1. Sr2VCl6 [P21/c]: Meep, on r²SCAN with the gap of HSE06 wire-grid extinction ratio at 365 nm 0.0 dB, wire-grid transmittance at 365 nm 96 %
2. cubic scandium dodecaboride: Meep, on r²SCAN wire-grid extinction ratio at 365 nm 26.2 dB, wire-grid transmittance at 365 nm 66 %